Calculated properties

Compound  Symmetry  Case  Functional  Remark  Result
high-pressure orthorhombic FeP4  -  at a temperature of 300 K  DFT (r2SCAN)  -  50% quantile of the κ_L-weighted phonon frequency distribution 144 cm⁻¹; 90% quantile of the κ_L-weighted phonon frequency distribution 254 cm⁻¹
hexagonal delafossite CuYO2(21-30) surface  -  CuO2 termination above 2 Y, from the bulk band edges  hybrid DFT (HSE06)  -  surface electron affinity 1.1 eV
Co3O2F4  No. 14  start: HSE06  G₀W₀@HSE06  -  G0W0 quasiparticle band gap with an HSE06 starting point 2.63 eV; smallest same-spin direct gap from G0W0 on top of HSE06 2.68 eV; CBM exchange splitting (G0W0, HSE06 starting point) 0.00 eV; VBM exchange splitting ΔE_ex (G₀W₀/HSE06) 0.00 eV
Bi2ScNaK2  No. 72  -  r²SCAN+rVV10  -  E_above_hull 0.0 meV atom⁻¹; cohesive energy 2.74 eV/atom; crystallographic density D_x 4.37 g/cm³; formation energy per atom including spin-orbit coupling -0.678 eV/atom
Be4HgTe5  No. 115  -  r²SCAN+rVV10  -  calculated smallest direct band-gap energy E_g,dir 1.20 eV
Cu3SbS3  P212121  electrons  r²SCAN with spin–orbit coupling  The undoped crystal's own electrons and holes change the coefficient by 10 μV/K or more up to 10¹⁸ per cm³ at 900 K, and the second set's often at heavier doping and lower temperature too. Those values hang on the gap, and on giving electrons and holes the same relaxation time. r2SCAN usually makes a gap too narrow. HSE06 gives these bands a gap of 1.93 eV  largest ratio of power factor to scattering time at 300 K 13 ×10¹⁰ W/(m K² s); largest ratio of power factor to scattering time at 600 K 28 ×10¹⁰ W/(m K² s); largest ratio of power factor to scattering time at 900 K 36 ×10¹⁰ W/(m K² s)
Pd3Pb on an AlN (0001) substrate  -  -  DFT (r2SCAN)  -  interfacial energy 1.99 J/m²
Cu2Pd9Mn  No. 123  -  r²SCAN with spin–orbit coupling  -  magnetic anisotropy ΔE -0.11 meV per magnetic atom; spin magnetisation 0.41 T
Ga2MgSe2S2  No. 166  vacant Mg site (Vac_Mg)  r²SCAN+rVV10 with HSE06 band edges  -  N_unpaired (q = +2) 0.00; N_unpaired (q = 0) 0.00; N_unpaired (q = -1) 1; N_unpaired (q = -2) 0.00
CuIr6Fe  No. 123  -  DFT-PBEsol  -  average volume per atom 13 Å³ per atom
AlMn3Cr2  No. 123  ε_biax = +1.5% in the (001) plane  DFT-PBEsol  -  density of states within about 0.2 eV of the Fermi energy 0.726 states/eV per atom; E_strained − E_unstrained 7.932 meV atom⁻¹; average in-plane stress (σ_xx + σ_yy)/2 (tensile > 0) 7.464 GPa
Ti2I3Br  No. 31  -  r²SCAN+U+rVV10  -  electron effective mass along b 2.5 m_0; effective electron mass in the a direction 3.9 m_0